Simulation summary

[r2SCAN] Li2Mg2NiRhIn2 (P-4m2): principal EFG component V_zz at the Mg site = 0.34 ×10²¹ V/m², asymmetry parameter of the electric field gradient at Mg = 0.94, absolute value of the nuclear quadrupole coupling constant of magnesium = 1.64 MHz, highest Mg NQR frequency = 0.439 MHz, principal EFG component V_zz at the Rh site = -0.60 ×10²¹ V/m², asymmetry parameter of the electric field gradient at Rh = 0.00
[r2SCAN] Ag₂Al₇Sr₃ (R-3m, no. 166): density of states at the Fermi level = 0.40 per eV per atom
[r2SCAN] Cr₂Pd₉V (P4/mmm, no. 123): normalized volume derivative of the magnetic moment, (V/M)(dM/dV) = 0.88, incompressibility K = 170 GPa
[r2SCAN+U] Tb₃Fe₅O₁₂ garnet (remark: 4f levels left out): energy above the hull (EAH) = 0.0 meV atom⁻¹, ρ = 6.58 g/cc, total mag. moment w/o 4f contribution = 5 μB per formula unit; vs measured: density 6.533 g/cm³ (garnet, theoretical density from lattice constant)
[r2SCAN] magnesium metastannate (P2₁/c, no. 14): ρ = 5.81 g/cc, formation energy with respect to competing phases = 42 meV atom⁻¹, E_coh = 4.97 eV per atom
[r2SCAN] MnNiRhSn (I-4m2, no. 119): real part of the relative permittivity at 633 nm = 1.8, imaginary permittivity ε″ at 633 nm = 14
[r2SCAN+rVV10] C₁₀H₁₁NO₄ (P-1, no. 2): elastic tensor component C44 = 13.3 GPa, elastic tensor component C55 = 11.2 GPa, elastic tensor component C66 = 8.8 GPa, elastic tensor component C14 = -5.6 GPa, elastic tensor component C15 = 3.9 GPa, elastic tensor component C16 = -6.8 GPa
[TPSS] ZrNbFe (P4/mmm), 1 + 1 superlattice: net magnetization = 0.26 μB/atom
[r2SCAN] Ba₃NdO₉Ru₂ (P6₃/m, no. 176): root-mean-square displacement of oxygen along the c axis at 298 K = 0.108 angstrom, root-mean-square displacement of oxygen perpendicular to the c axis at 298 K = 0.107 angstrom
[PBEsol+DMFT] Ag₃Co₃CuRh (P-4m2, no. 115): maximum long-time d-shell magnetic moment in the paramagnetic phase = 1.700 Bohr magnetons, maximum short-time (τ = 0) d-shell moment = 1.891 Bohr magnetons
[r2SCAN] Li₃PmS₆Sc₂ (C2/m, no. 12): E_f = -2.02 eV per atom
[rVV10] tin antimonide (R3m, no. 160): calculated VBM–CBM gap = 0.00 eV; vs measured: SnSb (phase not stated): band gap 0 eV (a metal, no gap)
[r2SCAN] AlPt₃Ti (C2/c, no. 15): lightness (L*) = 77, a* = 3, b* (CIELAB color) = 2, CIELAB chroma C* = 4
[r2SCAN+rVV10] P3121 GeO2(10-11) on Fm-3m RbH(110): shortest film–substrate distance = 0.98 angstrom
[r2SCAN] Br₅FrK₄ (Immm, no. 71): lowest zone-center optical phonon frequency (negative if imaginary) = 21.52 1/cm, one-third of the trace of the high-frequency dielectric tensor = 2.468, mean long-wavelength refractive index = 1.571
[r2SCAN] O₅PbRbV (C2/c, no. 15): principal EFG component V_zz at the Rb site = 5.73 ×10²¹ V/m², asymmetry parameter of the electric field gradient at Rb = 0.75, absolute value of the nuclear quadrupole coupling constant of rubidium = 18.5 MHz, highest Rb NQR frequency = 10.1 MHz, principal EFG component V_zz at the Pb site = -40.9 ×10²¹ V/m², asymmetry parameter of the electric field gradient at Pb = 0.57